Simulation summary

Crystal  Space group  Method  Result
orthorhombic TiSbS₃  Pnma, #62  r²SCAN+rVV10  average QTAIM atomic volume of Ti 9.6 Å3; average QTAIM atomic volume of Sb 22.1 Å3; average QTAIM atomic volume of S 24.8 Å3
rhombohedral NbBaF₆  R3̄m, #166  r2SCAN  average QTAIM atomic volume of Ba 26.7 Å3; average QTAIM atomic volume of Nb 10.6 Å3; average QTAIM atomic volume of F 17.6 Å3
C8H6O4  P21/c  r²SCAN+rVV10  average QTAIM atomic volume of C 8.6 Å3; average QTAIM atomic volume of H 6.0 Å3; average QTAIM atomic volume of O 14.0 Å3
monoclinic C₁₂H₁₄B₂F₈N₂  P2₁/c, #14  r²SCAN+rVV10  average QTAIM atomic volume of C 9.6 Å3; average QTAIM atomic volume of H 5.1 Å3; average QTAIM atomic volume of B 1.0 Å3; average QTAIM atomic volume of N 11.2 Å3; average QTAIM atomic volume of F 15.4 Å3
orthorhombic Tl₅Lu₃  Cmcm, #63  r2SCAN  average QTAIM atomic volume of Lu 17.6 Å3; average QTAIM atomic volume of Tl 30.3 Å3
CaInNbO5  C2/c  r2SCAN  average QTAIM atomic volume of Ca 13.2 Å3; average QTAIM atomic volume of In 15.4 Å3; average QTAIM atomic volume of Nb 8.9 Å3; average QTAIM atomic volume of O 16.6 Å3
rhombohedral Ga₃Ir₄Mg  R3̄m, #166  r2SCAN  average QTAIM atomic volume of Mg 4.6 Å3; average QTAIM atomic volume of Ir 19.2 Å3; average QTAIM atomic volume of Ga 9.9 Å3
cubic ReO₃  -  r2SCAN  average QTAIM atomic volume of Re 9.2 Å3; average QTAIM atomic volume of O 13.8 Å3
SrLaMnNbO6  Pc  r²SCAN+U  average QTAIM atomic volume of Sr 16.0 Å3; average QTAIM atomic volume of La 18.1 Å3; average QTAIM atomic volume of Mn 9.6 Å3; average QTAIM atomic volume of Nb 8.8 Å3; average QTAIM atomic volume of O 13.4 Å3
orthorhombic RuMn₃  Cmcm, #63  r2SCAN  average QTAIM atomic volume of Mn 12.3 Å3; average QTAIM atomic volume of Ru 18.7 Å3
monoclinic Cs₂GeO₂S  C2/m, #12  r²SCAN+rVV10  average QTAIM atomic volume of Cs 37.5 Å3; average QTAIM atomic volume of Ge 10.0 Å3; average QTAIM atomic volume of O 19.1 Å3; average QTAIM atomic volume of S 36.7 Å3
tetragonal MnTi₂  I4/mmm, #139  r2SCAN  average QTAIM atomic volume of Ti 12.6 Å3; average QTAIM atomic volume of Mn 19.0 Å3
monoclinic Sn₃Nb₂Ti₄C₃  C2/c, #15  r2SCAN  average QTAIM atomic volume of Ti 9.9 Å3; average QTAIM atomic volume of Nb 14.1 Å3; average QTAIM atomic volume of Sn 25.0 Å3; average QTAIM atomic volume of C 13.0 Å3
tetragonal NpKF₈  P4/nmm, #129  r2SCAN  average QTAIM atomic volume of K 19.9 Å3; average QTAIM atomic volume of Np 12.1 Å3; average QTAIM atomic volume of F 14.2 Å3
monoclinic Pt₂Sc₂Si  C2/c, #15  r2SCAN  average QTAIM atomic volume of Sc 10.8 Å3; average QTAIM atomic volume of Pt 23.9 Å3; average QTAIM atomic volume of Si 17.4 Å3
monoclinic V₃ScO₉  C2/c, #15  r2SCAN  average QTAIM atomic volume of Sc 8.5 Å3; average QTAIM atomic volume of V 7.8 Å3; average QTAIM atomic volume of O 18.4 Å3
triclinic PbLiP₃O₉  P1̄, #2  r2SCAN  average QTAIM atomic volume of Li 3.4 Å3; average QTAIM atomic volume of Pb 20.5 Å3; average QTAIM atomic volume of P 2.9 Å3; average QTAIM atomic volume of O 16.2 Å3
orthorhombic IrNi₂Fe₃  Cmmm, #65  r2SCAN  average QTAIM atomic volume of Fe 10.4 Å3; average QTAIM atomic volume of Ni 11.7 Å3; average QTAIM atomic volume of Ir 16.9 Å3
hexagonal Cr₃Ta₂Si  P6₃/mmc, #194  r2SCAN  average QTAIM atomic volume of Ta 14.9 Å3; average QTAIM atomic volume of Cr 12.0 Å3; average QTAIM atomic volume of Si 15.6 Å3
monoclinic ZrCuAgSe₃  P2₁/m, #11  r2SCAN  average QTAIM atomic volume of Ag 20.9 Å3; average QTAIM atomic volume of Cu 13.4 Å3; average QTAIM atomic volume of Zr 13.4 Å3; average QTAIM atomic volume of Se 27.8 Å3
LaTiSb3  Pbcm  r²SCAN+rVV10  average QTAIM atomic volume of La 23.3 Å3; average QTAIM atomic volume of Ti 11.7 Å3; average QTAIM atomic volume of Sb 32.6 Å3
orthorhombic InAu₃Cu₂  Cmmm, #65  r2SCAN  average QTAIM atomic volume of Cu 11.4 Å3; average QTAIM atomic volume of Au 19.5 Å3; average QTAIM atomic volume of In 15.8 Å3
monoclinic CaZn₂O₁₀P₂  C2/c, #15  r2SCAN  average QTAIM atomic volume of Ca 12.8 Å3; average QTAIM atomic volume of Zn 10.7 Å3; average QTAIM atomic volume of P 2.8 Å3; average QTAIM atomic volume of O 16.3 Å3
Hf2CoZn  P4/mmm  r2SCAN  average QTAIM atomic volume of Hf 15.3 Å3; average QTAIM atomic volume of Co 18.1 Å3; average QTAIM atomic volume of Zn 18.7 Å3